DFT results

According to DFT (PBEsol), FeSi (Pm-3m) has a cell volume V of 20.68 Å³ and a number of atoms in the cell of 2.

At the MS0 level, orthorhombic K2OsO2BrCl3 (Fmm2) shows a unit cell volume (Z = 4) of 902.3 Å³.

At the MACE-MPA-0 (a learned potential that was trained on PBE), at its own relaxed structure and not DFT's level, 1T-titanium disulfide (P-3m1) shows a volume of the unit cell (Z = 1) of 62.55 Å³ and a volume per atom of 20.85 Å³.

According to PET-MAD-S 1.6+D3(BJ) (machine-learned potential), orthorhombic Ga5N2P2As (Imm2) has a volume of the unit cell of 328.3 Å³ and a number of atoms in the cell of 20.